DFT results

[DFT (PBEsol)] ordered Sn0.6Ge0.4 (Imm2, #44) (remark: without LO-TO splitting): ω_max(Γ) = 226 1/cm
[r2SCAN+rVV10] RbBiH2F8 (P-1, #2): energy separation ΔE to the next valence band = 0.08 eV
[r2SCAN meta-GGA] Ho2ScHfRe6Os2 (P3m1, #156), (0001) facet: surface energy per unit area = 2.53 J m-2
[BEEF-vdW] ZrMnGe (I4/mmm, #139), under uniaxial strain of +2.25% in the [001] direction, other dimensions fixed: mean density of states in a window of roughly ±0.2 eV centred on EF = 0.744 states/eV per atom, degree of spin polarisation around EF = -3.08 %, max. atomic spin moment ms = 2.313 μB, strain energy per atom = 5.478 meV per atom, axial stress under uniaxial loading (tensile positive) = 4.715 GPa
[r2SCAN+rVV10 with HSE06 band edges] Mg3Se2S (Cc), interstitial Se, in the growth that favours it most (remark: further charges may be stable): formation energy with the Fermi level at midgap = 1.75 eV
[r2SCAN meta-GGA] antiperovskite tetramanganese nitride (Pm-3m, #221): bulk modulus B0 = 136 GPa
[r2SCAN meta-GGA] La2PdPtAl2 (Pmc2_1, #26): enthalpy of formation = -0.98 eV atom⁻¹
[r2SCAN meta-GGA] Ni5IrGa6 (C2/m, #12): plasma frequency = 5.01 eV, √⟨v_F²⟩ = 4.91 ×10⁵ m/s, ρλ = 10.8 ×10⁻¹⁶ Ω m², minimum plasma frequency = 4.56 eV, ωp,max = 5.41 eV, ρ0λ along the best axis = 9.66 ×10⁻¹⁶ Ω m²